{"formula": "Ti₄AlC₂P", "sg": "No. 187", "xc": "DFT-r2SCAN", "states at the Fermi level per eV per atom of its element (Ti 3d)": 0.83, "states at the Fermi level per eV per atom of its element (Al 3p)": 0.17, "states at the Fermi level per eV per atom of its element (C 2p)": 0.056, "states at the Fermi level per eV per atom of its element (P 3p)": 0.28}
{"formula": "MgCd₃Se₄", "sg": "No. 160", "case": "with the lattice vectors of MgCd₃S₄", "xc": "DFT-r2SCAN", "remark": "without LO-TO splitting", "top optical phonon [cm-1]": 349}
{"formula": "La2AuZn3Al4", "sg": "P-4m2", "xc": "DFT-r2SCAN", "states at Fermi level with spin-orbit coupling [per eV per atom]": 0.33}
{"formula": "Ti₂Pd₄In₃", "sg": "No. 12", "xc": "DFT-r2SCAN", "bulk over shear modulus": 4.39, "longitudinal sound speed [km/s]": 4.16, "transverse sound speed [km/s]": 1.74, "mean sound speed [km/s]": 1.97, "Debye temperature [K]": 226, "minimum lattice thermal conductivity [W/(m K)]": 0.64}
{"formula": "SrMgAu₂Ga₂", "sg": "No. 164", "xc": "DFT-r2SCAN", "remark": "metallic, and in good metals electrons carry most of the heat", "electronic thermal conductivity by Wiedemann Franz at 300 K [W/(m K)]": 53, "bulk over shear modulus": 2.07, "longitudinal sound speed [km/s]": 3.73, "transverse sound speed [km/s]": 2.02, "mean sound speed [km/s]": 2.26, "Debye temperature [K]": 242, "minimum lattice thermal conductivity [W/(m K)]": 0.56}
{"formula": "MgZnTe2", "sg": "Pmn21", "case": "at 300 K", "xc": "r2SCAN+rVV10", "lattice thermal conductivity within one 100 nm grain (a) [W/(m K)]": 4.8, "lattice thermal conductivity within one 100 nm grain (b) [W/(m K)]": 3.8, "lattice thermal conductivity within one 100 nm grain (c) [W/(m K)]": 3.8}
{"formula": "SrPd₄As₃", "sg": "No. 123", "xc": "DFT-r2SCAN", "mean Bader basin volume (Sr) [Å³]": 17.8, "mean Bader basin volume (Pd) [Å³]": 18.6, "mean Bader basin volume (As) [Å³]": 19.2}
{"formula": "Sr4OF6", "sg": "P42/nmc", "case": "holes", "xc": "HSE06 + spin-orbit coupling", "remark": "The holes are so heavy that they may hop rather than move in bands, which the calculation assumes", "Seebeck coefficient at 300 K (doping 1e+18 per cm³) [μV/K]": 871, "Seebeck coefficient at 300 K (doping 1e+19 per cm³) [μV/K]": 672, "Seebeck coefficient at 300 K (doping 1e+20 per cm³) [μV/K]": 474, "Seebeck coefficient at 300 K (doping 1e+21 per cm³) [μV/K]": 273}
{"formula": "Sc4Ni2PdCu", "sg": "R-3m", "xc": "DFT-r2SCAN", "electrons per atom (filled shells, Sc 3d)": 1.9, "band centre from the Fermi level (filled shells, Sc 3d) [eV]": -2.18, "electrons per atom (filled shells, Ni 3d)": 8.9, "band centre from the Fermi level (filled shells, Ni 3d) [eV]": -1.99, "electrons per atom (filled shells, Pd 4d)": 9.3, "band centre from the Fermi level (filled shells, Pd 4d) [eV]": -3.98}
{"formula": "Pr7Ni3", "sg": "P63mc", "xc": "DFT-r2SCAN", "unscreened plasma energy of free electrons [eV]": 1.82, "least unscreened plasma energy over polarisations [eV]": 1.72, "lowest plasmon [eV]": 11.37, "plasmonic quality −ε1/ε2 at 633 nm": 0.20, "sunlight absorbed by an opaque piece [%]": 35, "daylight through a 10 nm film [%]": 20}
{"formula": "SrLa3NiCoO8", "sg": "Pm", "xc": "r2SCAN+U", "electron density of states mass [m_e]": 4.5, "effective density of conduction states at 300 K [per cm³]": 2.4e+20, "distance to the next conduction band of its spin [eV]": 1.15, "hole mass [m_e]": 4.0, "hole density of states mass [m_e]": 6.2, "effective density of valence states at 300 K [per cm³]": 3.8e+20}
{"formula": "C₆H₄BrCu₂N₅", "sg": "No. 9", "xc": "r2SCAN+rVV10", "electrons per atom (filled shells, H 1s)": 0.6, "band centre from the valence band top (filled shells, H 1s) [eV]": -7.16, "electrons per atom (filled shells, Br 4p)": 5.6, "band centre from the valence band top (filled shells, Br 4p) [eV]": -3.02}